HSE06 gives Ti on the Ga site adjacent to a Ga vacancy in beta-Ga₂O₃ in C2/m (remark: another spin is within 0.1 eV) a magnetic moment (q = +1) of 1 μB.
r2SCAN predicts that YPt₂GaGe in P4/nmm has a gallium 4p occupation number per atom of 2.4, an occupied Ga 4p band centre relative to EF of -3.65 eV, a germanium 4s occupation number per atom of 1.4, an occupied Ge 4s band centre relative to EF of -9.47 eV, a germanium 4p occupation number per atom of 2.8 and an occupied Ge 4p band centre relative to EF of -4.34 eV.
LDA predicts that RbPb₂Cl₅ in P2₁/c has a volume of 25.9 Å^3/atom.
r2SCAN gives ScHf₂Zr₇ in Immm a width of the hyperbolic region of 0.00 eV and an average interband ε₂ between 800 and 2500 nm of 44.
r2SCAN predicts that the (001) surface of HfSi2 in Fddd has an E_surf of 1.93 J m-2.
r²SCAN+rVV10 gives Tl₂AgGeBr₅ in Cmc2₁ a distance to the convex hull of 26 meV/atom, a cohesion energy of 2.85 eV atom⁻¹, a calculated density of 6.00 g/cc and a formation energy with SOC of -0.663 eV atom⁻¹.
rVV10 gives cubic perovskite KMnF₃ in Pm-3m a computed bandgap energy of 2.04 eV.
r²SCAN+rVV10 predicts that Im-3m Nb(110) on Pnma SnS(100) (remark: this method failed a lab check: work of separation) has a work per unit area to separate the interface into two free surfaces of 2.68 J m-2.
PBEsol predicts that MgPb2SnTe4 in C2/m (at 3 GPa) has a min. optical phonon freq. at Γ (imag. as negative) of 48.03 cm^-1.
r²SCAN+rVV10 gives RbCu₂I₂Br in Imm2 a calculated density of 4.84 g/cc, an energy above the convex hull of competing phases of 62 meV/atom and a cohesion energy of 2.98 eV atom⁻¹.
r²SCAN+U predicts that MnSiF₆ in R-3 has a B/G of 0.93, a vl of 4.36 km/s, a vt of 2.89 km/s, an average elastic wave velocity vm of 3.17 km/s, a θ_Debye of 412 K and an amorphous limit of the lattice thermal conductivity of 1.1 W/m-K.
r²SCAN+rVV10 gives AgHgSe in C2/m a shortest Ag–Se bond length of 2.52 Å and a shortest Hg–Se bond length of 2.56 Å.